Calculated properties

La3Ni2Ag2Si4 [Immm]; r2SCAN; occupation n_5d per La atom 2.2; centre of gravity of the occupied La 5d states with respect to the Fermi energy -2.41 eV; occupation n_4f per La atom 0.2; centre of gravity of the occupied La 4f states with respect to the Fermi energy -1.92 eV; occupation n_3d per Ni atom 8.9; centre of gravity of the occupied Ni 3d states with respect to the Fermi energy -2.08 eV
NdFe4Al8 [I4/mmm, no. 139]; r2SCAN; ε″ (interband, 3 eV) 16; ε″ (interband, 5 eV) 13
La4CoSnSb [Cmcm, no. 63]; r2SCAN; heat of formation -0.8 eV per atom
Mn2CrO4 [C2/c]; r2SCAN+U; Pugh ratio (K/G) 3.00; longitudinal wave speed c_L 7.12 km/s; shear wave velocity 3.42 km/s; Debye-averaged speed of sound 3.84 km/s; Debye temp. 515 K; minimum lattice thermal conductivity 1.6 W/m-K
largely disordered NiZr on amorphous Al2O3 with 4.5 O/nm² between them; r2SCAN (remark: a learned potential made the glass; this method failed its lab check); effective gate work function φ_m,eff 3.936 eV
Ac4N2Te2S [C2/m, no. 12]; r2SCAN+rVV10; hole effective mass at 2 degrees from the direction perpendicular to the bc plane 0.33 m0; hole eff. mass (2° from c) 0.97 m0; hole mass along the b-axis 4.4 m0
RbSb2Te4 [P-1, no. 2]; r2SCAN+rVV10; volume 36 Å³ per atom
Tl4YNp3S8 [R-3m, no. 166]; r2SCAN+rVV10 shifted to the HSE06 gap; n_⊥c (λ = 589 nm) 3.71; n_c(589 nm) 2.87
(11-20)-oriented Bi3ZrIr4O14 surface [R-3m, no. 166]; PBEsol; specific surface energy 1.3 J m-2
ZnInGaO4 [Cmcm], neutral Ga vacancy, Ga-rich; r2SCAN; unrelaxed E_form 9.77 eV; change in net magnetic moment 3 μ_B
ordered RbNa0.5Li0.5Te [P-4m2, no. 115]; PBEsol; volume 34 Å³ per atom
C7H7NO4S [P2_1/c, no. 14]; HSE06; calculated minimum direct energy gap 3.87 eV; calculated band gap including spin-orbit coupling 3.87 eV